Calculated properties

Within DFT-r2SCAN, cubic Mn2 Pd1 S4 [Fd-3m] is found to have an attenuation length at a wavelength of 30.4 nm from time-dependent DFT of 37.9 nm, an attenuation length at a wavelength of 58.4 nm from time-dependent DFT of 10.3 nm, a 30.4 nm reflectivity calculated with time-dependent DFT of 0.34 % and a 58.4 nm reflectivity calculated with time-dependent DFT of 16.7 %.